First-principles data

Within DFT-r2SCAN, ZnCd2S3 (#139) is found to have a unit cell volume (Z = 2) of 229.0 Å³.
Within Stillinger-Weber (force field), Zn5CdSSe5 (#8) is found to have a unit cell volume of 554.3 Å³ and a number of formula units Z of 2.